Calculated properties

We ran r²SCAN with spin–orbit coupling on TiLi<sub>2</sub>N<sub>2</sub> (space group P-3m1, No. 164) and found that its magnitude of the valence-band spin splitting is 0.00 meV, its linear-in-k valence-band spin-splitting parameter is 0.00 eV Å, its conduction-electron spin splitting is 0.00 meV and its spin-splitting coefficient α<sub>CB</sub> is 0.00 eV Å.
When C8H6Mn2O6S3 (space group P21/m) is calculated with r²SCAN with spin–orbit coupling, the magnitude of the valence-band spin splitting is 0.00 meV, the linear-in-k valence-band spin-splitting parameter is 0.00 eV Å, the conduction-electron spin splitting is 0.00 meV and the spin-splitting coefficient α<sub>CB</sub> is 0.00 eV Å.